r²SCAN predicts that rubidium beryllium borate fluoride(0001) [R32, No. 155] has a surface formation energy of 0.4 J/m2.

r²SCAN+U predicts that Li2PbPuCl8 [P-1, No. 2] has a magnetic polarization J of 0.14 T.

HSE predicts that an antimony-for-germanium substitution (Sb_Ge) in rutile germanium(IV) oxide [P4_2/mnm, No. 136] has a trap level Et − Ev (+1/0) of 3.71 eV and a trap depth Ec − Et (+1/0) of 0.02 eV.

r²SCAN predicts that SrRuIrAs2 [I-4m2, No. 119] has a theoretical band gap including spin-orbit coupling of 0.00 eV.

r²SCAN gives Na3PtO4 [P2/c] a net magnetization of 0.0 Bohr magnetons per atom.

r²SCAN predicts that Ta5VIr2 [P-4m2] has an elastic stiffness constant C11 of 513 GPa, an elastic stiffness constant C12 of 124 GPa, an elastic stiffness constant C13 of 132 GPa, an elastic stiffness constant C33 of 510 GPa, an elastic stiffness constant C44 of 105 GPa and an elastic stiffness constant C66 of 103 GPa.

r²SCAN predicts that Ba2CuZn3Ge4 [P-4m2, No. 115] has a Bader volume averaged over Ba sites of 25.2 Å³, a Bader volume averaged over Cu sites of 16.6 Å³, a Bader volume averaged over Zn sites of 16.7 Å³ and a Bader volume averaged over Ge sites of 23.7 Å³.

r²SCAN predicts that VCuSi [Pnma, No. 62] has an occupation n_3d per V atom of 4.1, an occupied V 3d band center relative to the Fermi level of -1.93 eV, an occupation n_3d per Cu atom of 9.7, an occupied Cu 3d band center relative to the Fermi level of -4.33 eV, an occupation n_3p per Si atom of 3.3 and an occupied Si 3p band center relative to the Fermi level of -4.19 eV.

r²SCAN gives barium metatantalate [P-31m, No. 162] ((11-20) biaxial strain, ε = -3%) a unit-cell parameter a of 5.267 Å, a c lattice constant of 5.511 Å, a ρ of 7.272 g/cm³, a ⟨dNN⟩ of 2.052 Å, a smallest first-neighbour distance of tantalum of 1.974 Å and a maximum first-shell bond length around tantalum of 2.000 Å. Measurements on unstrained BaTa2O6 (hexagonal, P6/mmm) find a density of 7.65 g/cm³ (experimental density).

PBE0@PBE predicts that NaSrHfNbO6 [F-43m] (+3% biaxial strain in the (001) plane, other dimensions held) has a theoretical minimum direct band gap of 4.922 eV.

r²SCAN+rVV10 predicts that 68.9SnO2·11.1Ga2O3·11.1HfO2·8.9SiO2 glass (remark: a learned potential made the glass) has a high-frequency relative permittivity (ε∞) of 3.98 and a relative permittivity εr (static) of 15.2.

r²SCAN+rVV10 predicts that Ag8TlSe [Cmcm, No. 63] has a net magnetization of 0.0 Bohr magnetons per atom.

r²SCAN predicts that BaSrW2O8 [I-4m2, No. 119] has a largest electro-optic tensor element rij of 0.31 pm/V, a largest product of the cubed refractive index and the Pockels coefficient of 1.48 pm/V and a largest n³r divided by the dielectric constant along the field of 0.21 pm/V.

r²SCAN shifted to the HSE06 gap predicts that BaSr2Sc2O6 [I4/mmm, No. 139] has a n⊥c (λ = 589 nm) of 1.92 and an index of refraction for c-polarized light (589 nm) of 1.98.

HSE predicts that Si4GeC3 [P-43m, No. 215] ((001) biaxial strain, ε = -1.6%) has an atomic volume of 12 Å³/atom.

r²SCAN+U predicts that Rb2KVF6 [P-1, No. 2] has a V atomic magnetic moment μ(V) of 1.54 Bohr magnetons.

r²SCAN gives Ni2Pd6Au [C2/m, No. 12] an intraband plasma frequency of 4.32 eV, a vF,rms of 3.80 ×10⁵ m/s, a ρλ of 14.4 ×10⁻¹⁶ Ω m², a min. plasma freq. of 4.07 eV, a Drude plasma energy (maximum over directions) of 4.65 eV and a ρλ along the most favorable axis of 13.4 ×10⁻¹⁶ Ω m².

TM predicts that Ti4RhBi2 [C2/c] (remark: doubtful: the average over energy may be far from the value at the Fermi level itself, and can even change the other way) has a DOS within ~0.4 eV of EF of 1.023 states/eV per atom.

r²SCAN+rVV10 predicts that a rock-salt NaI(100)/cubic LiBr(100) junction has a work of separation of 0.17 J/m2, a shortest interfacial contact distance of 3.18 Å and an interfacial dipole energy of -0.01 eV.

r²SCAN gives Pt5Ge [P-1, No. 2] a principal EFG component Vzz at the Ge site of 8.82 ×10²¹ V/m², a ηQ(Ge) of 0.75, a magnitude of the Ge quadrupole coupling constant of 41.8 MHz and a frequency of the uppermost Ge NQR line of 6.63 MHz.

HSE predicts that yttrium ultraphosphate [Pnma, No. 62] has a theoretical bandgap energy of 7.7 eV.

r²SCAN+rVV10 predicts that a tetragonal CuAl2(110)/orthorhombic Si2CN4(100) junction (remark: this method failed a lab check: work of separation) has a work of separation of 1.22 J/m2.

r²SCAN with HSE06 band edges predicts that antisite phosphorus on the zinc sublattice (P_Zn) in Mg2ZnP2 [P3m1, No. 156] has a trap level Et − Ev (+3/+1) of 0.29 eV, a trap depth Ec − Et (+3/+1) of 1.36 eV, a trap level Et − Ev (+1/-1) of 0.83 eV, a trap depth Ec − Et (+1/-1) of 0.82 eV, a trap level Et − Ev (-1/-2) of 0.88 eV and a trap depth Ec − Et (-1/-2) of 0.78 eV.

r²SCAN+rVV10 predicts that CsMnInTe3 [C2/c, No. 15] has a Bader volume averaged over Cs sites of 41.5 Å³, a Bader volume averaged over Mn sites of 17.1 Å³, a Bader volume averaged over In sites of 24.1 Å³ and a Bader volume averaged over Te sites of 49.5 Å³.

r²SCAN gives WNiP [P-62m, No. 189] a reflectivity for light of wavelength 450 nm of 48 %, a reflectivity for light of wavelength 550 nm of 46 %, a reflectivity for light of wavelength 633 nm of 48 % and a reflectivity for light of wavelength 650 nm of 50 %.

MACE-MPA-0 (machine-learned potential) gives calcium metaniobate(010) [C2/m, No. 12] (5.7-Å-thick slab) a surface formation energy of 0.9 J/m2.

r²SCAN+rVV10 gives a body-centered tetragonal In(101)/tetragonal BaTiO3(100) junction (remark: this method failed a lab check: work of separation) a work of separation of 0.754 J/m2.

r²SCAN+rVV10 gives a cubic DyH2(110)/Ruddlesden-Popper Ca3Ti2O7(100) junction a shortest interfacial contact distance of 2.25 Å and an interfacial dipole energy of 0.29 eV.

PET-OMat-S (machine-learned potential) predicts that CaTl2SiSe4 [I-42m, No. 121] has a lowest optical-branch frequency at the BZ center (negative for an imaginary mode) of 22.17 cm⁻¹.

r²SCAN predicts that CdZn3O4 [Pmn2_1, No. 31] has a largest electro-optic tensor element rij of 5.56 pm/V, a largest product of the cubed refractive index and the Pockels coefficient of 62.0 pm/V and a largest n³r divided by the dielectric constant along the field of 5.87 pm/V.

r²SCAN shifted to the HSE06 gap predicts that lutetium disilicate [P2_1/c, No. 14] has a refractive index for 589 nm light polarised at an angle of 9° to the a-axis of 1.73, a n(589 nm) nearly ⊥ ab of 1.77 and a refractive index n along [010] at λ = 589 nm of 1.77. In the lab, Lu2Si2O7 (C2/m) shows a refractive index of 1.74 (Ce-doped).

r²SCAN+rVV10 gives CaMgGeO4 [Pnma, No. 62] a ρ of 3.77 g/cm³, a decomposition energy (negative if stable) of 5 meV atom⁻¹ and a crystal binding energy relative to isolated atoms of 5.52 eV atom⁻¹.